r2SCAN+rVV10 gives Cs3GeTe3 [C2/c, No. 15] an E_above_hull of 0.0 meV atom⁻¹, a cohesive energy of 3.00 eV per atom, a density ρ of 4.65 g/cc and a formation energy per atom including spin-orbit coupling of -1.009 eV per atom. r2SCAN+U predicts that MnAsO4·H2O [C2/c, No. 15] has an E_above_hull of 0.0 meV atom⁻¹ and a density ρ of 3.66 g/cc.